Simulation summary

SrPtGa2Si (I4mm) | PET-MAD-S 1.6 (machine-learned potential) | unit cell volume 198.6 Å³ | number of atoms in the cell 10
Hf4CP4 (I4/mmm) | PBE | unit cell volume 427.3 Å³ | number of formula units Z 2
Ba2AuCuAs2 (Amm2) | PBEsol | unit-cell volume (Z = 2) 306.0 Å³
Zr3Ti2Sn3 (P6_3/mcm) | r2SCAN | volume of the unit cell 335.4 Å³ | number of formula units Z 2 | volume per atom 20.96 Å³
Cu3AsSe3S (R3m) | PET-OMat-S (machine-learned potential) | cell volume (hexagonal axes, 24 atoms) 509.0 Å³
CuAuO3 (Cc) | r2SCAN | unit-cell volume (20 atoms) 230.8 Å³
KNbS2 (P-6m2) | r2SCAN | cell volume 80.53 Å³ | number of formula units Z 1
Ca3InAsO3 (P6_3/mmc) | r2SCAN | conventional cell volume (Z = 2) 360.9 Å³
Ca2SF2 (P-3m1) | vdW-DF2 | unit cell volume (Z = 1) 91.12 Å³
CaSnNb2O8 (I-4m2) | HSE06 | unit-cell volume (24 atoms) 325.7 Å³
adamite (Zn2(AsO4)(OH)) | r2SCAN | cell volume V 428.0 Å³ | number of formula units Z 4
GaSc3SeTe5 (Pm) | rVV10 | volume of the unit cell 295.9 Å³ | number of formula units Z 1 | volume per atom 29.59 Å³
Eu(PF6)Cl (R3m) | r2SCAN+rVV10 | conventional cell volume (hexagonal axes, 27 atoms) 412.8 Å³
silicon mononitride (Pnnm) | r2SCAN | unit cell volume (Z = 4) 99.60 Å³ | volume per atom 12.45 Å³
MgNbFeAl (F-43m) | r2SCAN | cell volume V (Z = 4) 230.1 Å³
Hf5Co4Te2 (I4/mmm) | r2SCAN+rVV10 | cell volume V 412.9 Å³ | number of formula units Z 2
BaMg28Cd2ZnO32 (I4/mmm) | HSE06 | cell volume V 1281 Å³ | number of formula units Z 2
ScAlN2 (P4/mmm) | PET-MAD-S 1.6+D3(BJ) (machine-learned potential) | conventional cell volume (4 atoms) 39.33 Å³ | volume per atom 9.833 Å³
Hf3TiC3N (Amm2) | MS-PBEl | cell volume V (Z = 2) 187.2 Å³
diamond cubic elemental tin | r2SCAN | conventional cell volume (8 atoms) 283.3 Å³
V5Ir (Cmmm) | HSE06 | unit cell volume 156.5 Å³ | number of formula units Z 2 | volume per atom 13.04 Å³
FeCu12In3 (P4/mmm) | SevenNet-l3i5 (machine-learned potential) | unit cell volume (Z = 1) 221.0 Å³
Cu2NiO3 (C2/m) | r2SCAN | volume of the unit cell 115.9 Å³ | number of formula units Z 2 | volume per atom 9.660 Å³
In3AsS3 (Amm2) | r2SCAN | cell volume V (14 atoms) 394.8 Å³